Computed values

manganochromite (Cr$_2$MnO$_4$)
functional: r2SCAN+U+rVV10
magnetic moment: 0.14 μB/atom
experiment: saturation moment per atom 0.171 μB (spinel)

NiPd3 (Pnnm)
functional: r2SCAN
magnetic moment: 0.51 μB/atom

tetragonal BiInNb$_3$ (#129)
functional: r2SCAN+rVV10
magnetic moment: 0.00 μB/atom

rhombohedral Y$_8$C$_3$O (#166)
functional: optB86b-vdW
magnetic moment: 0.00 μB/atom

orthorhombic ZnCuNa$_2$F$_8$ (#65)
functional: r2SCAN
magnetic moment: 0.08 μB/atom

Mg2SnSe4 (Pnma)
functional: r2SCAN+rVV10
magnetic moment: 0.00 μB/atom

hexagonal NaBC (#194)
functional: r2SCAN
magnetic moment: 0.00 μB/atom

CaLaMnNbO6 (Pc)
functional: r2SCAN
magnetic moment: 0.00 μB/atom